rhombohedral Pt$_{4}$B (R$\bar{3}$m), V$_{\mathrm{B}}^{0}$ center, B-rich
functional: DFT (r2SCAN)
ΔE$_{f}$ without atomic relaxation: 1.28 eV
Δμ$_{tot}$: 0.0 μ_B